monoclinic Y3ONSe2 (space group C2/m, no. 12) | r2SCAN | electron effective mass me* along the b direction: 0.43 mₑ | effective electron mass at 10° to the c direction: 3.1 mₑ | electron mass in a direction 10° away from the perpendicular to the b–c plane: 6.0 mₑ
BaGaSnH (space group P3m1), at 600 K | r2SCAN | lattice thermal conductivity along the c axis: 2.4 W/m·K
amorphous Se51As22Ge21S6 | r²SCAN with HSE06's shift (remark: a learned potential made the glass) | RI at 1550 nm: 2.703
AgNiGaF6 (space group P-31c), at 600 K | r²SCAN+U | wavenumber below which modes carry 50% of the heat in a polycrystal with 100 nm grains: 54 1/cm | wavenumber below which modes carry 90% of the heat in a polycrystal with 100 nm grains: 230 1/cm